First-principles data

| Compound | Space group | Functional | K0 [GPa] |
|---|---|---|---|
| Sr8PdPt2 | C2/m | DFT-r2SCAN | 24 |